Calculated properties

Crystal & Symmetry & Method & Remark & Direct absorption onset at α = 1 μm⁻¹ [eV] & Calculated onset–gap separation (E$_{onset}$ − E$_{gap}$) [eV] & Direct absorption onset at α = 10 μm⁻¹ [eV] & α$_{dir}$(589 nm) [per μm] & Photovoltaic efficiency limit of a 0.5 μm film from direct optical transitions [%] \\
\hline
Cl$_{6}$InSnTm & P312 & r2SCAN+rVV10 shifted to the HSE06 gap & 4f levels left out & 4.09 & 0.03 & 4.52 & 0.00 & 0.0 \\
Ac(NO3)2Br & C2/c & r2SCAN shifted to the HSE06 gap & - & 4.40 & 0.04 & 4.60 & 0.00 & 0.0 \\
CeKSSe & R3m & r2SCAN+rVV10 shifted to the HSE06 gap & - & 3.16 & 0.01 & 5.35 & 0.00 & 2.7 \\
Cl$_{6}$Li$_{2}$NaSb & R3 & r2SCAN shifted to the HSE06 gap & - & 4.41 & 0.01 & 4.56 & 0.00 & 0.0 \\